Calculated properties

With r2SCAN, we obtain for Ag2Al2SeS3 (space group C2) a Fröhlich coupling constant for electrons of 0.51, a large electron polaron binding energy of 20.6 meV, a large-polaron mass m_pol (electrons) of 0.246 m_0, an optical dielectric constant entering the Fröhlich polaron model of 5.47, a static relative permittivity ε_s entering the polaron model of 7.9 and a mean longitudinal optical phonon energy ħω_LO of 40 meV.